Calculated properties

K2FePuO6 (Fm-3m) by r2SCAN+U → theoretical bandgap 1.63 eV
In2AlN2P (P3m1), [11-20]–[1-100] shear strain: +3.38% by GGA-PBEsol → theoretical bandgap 0.00 eV
CuInS2 (copper indium sulfide) (Aem2) by r2SCANh → theoretical bandgap 0.36 eV [experiment: CuInS2 (chalcopyrite, I-42d): band gap 1.53 eV]
CsK3H4 (I4/mmm), at 1.5 GPa by HSE → theoretical bandgap 3.42 eV
ZnO (zinc oxide) (R3m) by HSE → theoretical bandgap 2.46 eV [experiment: ZnO (wurtzite, P63mc): band gap 3.2 eV]
PbSHBr (C2/m) by HSE → theoretical bandgap 2.86 eV
manganese palladium silicide Mn2PdSi (Fm-3m) by r²SCAN → theoretical bandgap 0.00 eV
Ba3TeS2 (P-3m1) by HSE → theoretical bandgap 2.29 eV
intermetallic Ba2SnBi2(0 0 1) surface (Immm), 15.3 Å thick film by HSE → theoretical bandgap 0.00 eV
ZnSnSb2 (zinc tin antimonide) (I-42d) by GW (G0W0 from HSE06) → theoretical bandgap 0.63 eV [experiment: band gap 0.4 eV (chalcopyrite, 298 K)]
CsBrF4 (cesium tetrafluorobromate) (Immm) by GW (G0W0 from r2SCAN) → theoretical bandgap 7.53 eV
ordered CdSe0.25S0.75 (R3m) by GW (G0W0 from r2SCAN) → theoretical bandgap 1.98 eV